First-principles data

BaB2Se4 in Cc, K on Ba's site | DD-RSH-CAM (remark: further charges may be stable) | trap level Et − Ev (-1/0) 0.55 eV | trap depth Ec − Et (-1/0) 2.89 eV
VPt12Ga3 in P4/mmm | r2SCAN | Fermi-level density of states g(EF) in the presence of SOC 0.60 per eV per atom
Ca5ZnO6 in C2/m, V(Ca), site 2a at 0 0 0, in the growth that favours it most | r2SCAN with HSE06 band edges (remark: further charges may be stable) | defect formation energy with EF halfway between the VBM and CBM -0.20 eV
Sc0.5Y0.5AlO3 in Pnma, random alloy | HSE06 | calculated band gap with SOC 6.58 eV
In4PAs2Sb in P-4m2 | HSE06 | formation enthalpy -0.30 eV per atom
RbAuSiH6 in P1 | r2SCAN | effective electron mass at 23° to the [101] direction 0.46 m₀ | effective electron mass at 18° to the b* axis 1.4 m₀ | effective electron mass at 16° to the [10−1] direction 1.4 m₀
C40 TaGe2 | r2SCAN | bulk modulus B 163 GPa
A15 V3Ga in Pm-3n, +5.4% shear strain between [110] and [001] | HSE06 (remark: doubtful: the cells may differ in a second way, such as a distortion that only some of them made, so their differences needn't come from the stated change; without LO-TO splitting) | highest Γ-point phonon frequency 273 1/cm